Computed values

With r2SCAN+rVV10 with dielectric-dependent hybrid r2SCAN band edges, we obtain for a GaSb(100) [F-43m]/InP(100) [F-43m] junction, lattice match 2 (remark: this method missed its lab check) a conduction offset (film less substrate) of 0.10 eV.